DFT results

DFT-r2SCAN run on tetragonal Sc₄NiRh₃ (P4/mmm, No. 123) finished: wavelength of the dip in reflectivity = 440 nm, reflectivity at the bottom of the spectral dip = 30 %
DFT-r2SCAN run on ZnRh3O6 (Cmmm) finished: wavelength of the dip in reflectivity = 610 nm, reflectivity at the bottom of the spectral dip = 20 %
DFT-r2SCAN run on tetragonal LiLa₂Ir₄Ge₃ (P-4m2, No. 115) finished: wavelength of the dip in reflectivity = 670 nm, reflectivity at the bottom of the spectral dip = 46 %
DFT-r2SCAN run on tetragonal LaPd₆Zn (P4/mmm, No. 123) finished: wavelength of the dip in reflectivity = 530 nm, reflectivity at the bottom of the spectral dip = 48 %